According to r²SCAN+rVV10, MgHF3 [P21/m] has an E_form of -2.94 eV/atom.
According to r2SCAN meta-GGA, La6YIn5 [Cmmm] has an E_form of -0.52 eV/atom.
According to HSE06 hybrid DFT, CuSiNS [R3m] (remark: doubtful: it includes the strain energy of another functional's geometry) has an E_form of 0.55 eV/atom.
According to MACE-MPA-0+D3(BJ) (machine-learned potential), Mg2Hg2S3Te [R3m] has an E_form of -0.65 eV/atom.
According to r²SCAN+rVV10, As2Te2Se [P21/c] has an E_form of -0.02 eV/atom.
At the RPA@r²SCAN level, RhAsS [Pmn21] shows an E_form of -0.73 eV/atom.
According to r²SCAN+rVV10, Cs3LiPu2Br9 [P-3m1] has an E_form of -1.98 eV/atom.
According to r²SCAN+rVV10, BiSb3S6 [P21/m] has an E_form of -0.33 eV/atom.
At the r²SCAN+U level, SrNi2Fe2O7 [I4/mmm] shows an E_form of -1.62 eV/atom.
According to r²SCAN+rVV10, SrY2Te4 [Pnma] has an E_form of -1.79 eV/atom.
According to r²SCAN+rVV10, Fr2SiCl6 [Fm-3m] has an E_form of -1.85 eV/atom.
At the r²SCAN+rVV10 level, Ca4SbTe3 [Pm-3m] shows an E_form of -1.61 eV/atom.